Computed values

Calculations on a Br_Se center in YSc3Se6 (P21/m) (site 2e at 0.45 0.25 0.11, in the growth that favours it most) with r²SCAN with HSE06 band edges yield a ΔE_f(q = +1) with the Fermi energy at the VBM of -1.16 eV and a ΔE_f(q = 0) with the Fermi energy at the VBM of -0.02 eV.

Calculations on a Mg_Cu center in Cu2CdSiTeSe3 (Cm) (in the growth that favours it most) with r²SCAN with HSE06 band edges yield a ΔE_f(q = +1) with the Fermi energy at the VBM of 0.11 eV and a ΔE_f(q = 0) with the Fermi energy at the VBM of 1.47 eV.

Calculations on a Bi_i center in Bi3TaO7 (P-1) (in the growth that favours it most) with r²SCAN with HSE06 band edges (remark: further charges may be stable) yield a ΔE_f(q = +3) with the Fermi energy at the VBM of -3.29 eV, a ΔE_f(q = +1) with the Fermi energy at the VBM of 1.65 eV, a ΔE_f(q = 0) with the Fermi energy at the VBM of 4.73 eV and a ΔE_f(q = -1) with the Fermi energy at the VBM of 7.05 eV.

With r²SCAN+rVV10 with HSE06 band edges, we obtain for Cd vacancy in CdAlSbS (R3m) (in the growth that favours it most) (remark: further charges may be stable) a ΔE_f(q = -1) with the Fermi energy at the VBM of 2.40 eV and a ΔE_f(q = -2) with the Fermi energy at the VBM of 3.01 eV.

With r²SCAN with HSE06 band edges, we obtain for N on O's site in Ge(SeO3)2 (Pa-3) (in the growth that favours it most) a ΔE_f(q = +2) with the Fermi energy at the VBM of 1.73 eV, a ΔE_f(q = 0) with the Fermi energy at the VBM of 4.24 eV and a ΔE_f(q = -1) with the Fermi energy at the VBM of 6.83 eV.

Calculations on a V_Te center in PbSnTe2 (R3m) (site 3a at 0 0 0.77, in the growth that favours it most) with r²SCAN+rVV10 with HSE06 band edges (remark: further charges may be stable) yield a ΔE_f(q = +2) with the Fermi energy at the VBM of 1.01 eV and a ΔE_f(q = 0) with the Fermi energy at the VBM of 1.65 eV.

Calculations on a C_Si center in C40 tungsten disilicide (in the growth that favours it most) with r²SCAN with HSE06 band edges yield a ΔE_f(q = -2) with the Fermi energy at the VBM of 4.49 eV and a ΔE_f(q = -4) with the Fermi energy at the VBM of 4.96 eV.

Calculations on a F_S center in stannite Cu2HgGeS4 (in the growth that favours it most) with r²SCAN with HSE06 band edges yield a ΔE_f(q = +1) with the Fermi energy at the VBM of 0.42 eV, a ΔE_f(q = -1) with the Fermi energy at the VBM of 2.29 eV and a ΔE_f(q = -2) with the Fermi energy at the VBM of 3.79 eV.

Calculations on Cl on S's site in Tb2S3 (Pnma) (site 4c at 0.27 0.25 0.2, in the growth that favours it most) with r²SCAN with HSE06 band edges (remark: Its formation energy is below zero at every Fermi level, so either the crystal takes up this defect in bulk, or a competing phase that would limit it isn't listed) yield a ΔE_f(q = +1) with the Fermi energy at the VBM of -1.79 eV and a ΔE_f(q = 0) with the Fermi energy at the VBM of -0.49 eV.

With r²SCAN with HSE06 band edges, we obtain for a H_i center in fluoborite (Mg3(BO3)F3) (in the growth that favours it most) a ΔE_f(q = +1) with the Fermi energy at the VBM of -1.61 eV and a ΔE_f(q = -1) with the Fermi energy at the VBM of 6.72 eV.

With r²SCAN+rVV10 with HSE06 band edges, we obtain for a Tb_Rb center in Rb2TbScTe4 (P2/m) (site 1e at 0.5 0.5 0, in the growth that favours it most) a ΔE_f(q = +2) with the Fermi energy at the VBM of -0.65 eV and a ΔE_f(q = 0) with the Fermi energy at the VBM of 2.17 eV.

Calculations on Cl on O's site in α-Zn2V2O7 (C2/c) (site 8f at 0.22 0.42 0.11, in the growth that favours it most) with r²SCAN with HSE06 band edges yield a ΔE_f(q = +1) with the Fermi energy at the VBM of -1.50 eV and a ΔE_f(q = 0) with the Fermi energy at the VBM of 0.85 eV.

Calculations on Cl on O's site in PtO2 (P63mc) (site 2b at 1/3 2/3 0.39, in equilibrium with the phases into which the crystal would decompose) with r²SCAN+rVV10 with HSE06 band edges (remark: further charges may be stable) yield a ΔE_f(q = +1) with the Fermi energy at the VBM of 0.98 eV and a ΔE_f(q = 0) with the Fermi energy at the VBM of 2.99 eV.

Calculations on Zr on Sc's site in rock-salt ScN (Fm-3m) (in the growth that favours it most) with r²SCAN with HSE06 band edges (remark: further charges may be stable; Its formation energy is below zero at every Fermi level, so either the crystal takes up this defect in bulk, or a competing phase that would limit it isn't listed) yield a ΔE_f(q = +1) with the Fermi energy at the VBM of -1.25 eV and a ΔE_f(q = 0) with the Fermi energy at the VBM of -0.33 eV.

With r²SCAN with HSE06 band edges, we obtain for a V_Cu center in BaCuSeF (P4/nmm) (in the growth that favours it most) a ΔE_f(q = 0) with the Fermi energy at the VBM of 0.38 eV and a ΔE_f(q = -1) with the Fermi energy at the VBM of 0.48 eV.

Calculations on interstitial N in C (Fd-3m) (in the growth that favours it most) with r²SCAN with HSE06 band edges yield a ΔE_f(q = +1) with the Fermi energy at the VBM of 10.08 eV, a ΔE_f(q = 0) with the Fermi energy at the VBM of 10.83 eV and a ΔE_f(q = -1) with the Fermi energy at the VBM of 14.90 eV.